First-principles data

compound  space group  system  expt.  theory  remark  result
In2PAs  P3m1  -  -  DFT (PBEsol)  doubtful: the gap is so narrow that the bands may be crossed or inverted  calculated smallest direct gap 0.060 eV
zincblende GaN  -  -  band gap = 3.23 eV (zincblende, 298 K)  LAK  -  calculated band gap 2.33 eV
Ta1 Tc1 W2  #216  -  -  r2SCAN meta-GGA  -  magnetic moment 0.00 μB per atom
Fe3Ir3Ga2  R-3m  double counting: fixed, kelvin: 600  -  PBEsol+DMFT at 600 K with a fixed double counting  -  magnetic ions' share of the states at the poorer edge of the gap by DMFT, taken as 0 if there is no gap or a wide band sets it 0.0 %; mean lasting moment of the Fe atoms by DMFT 2.4 μB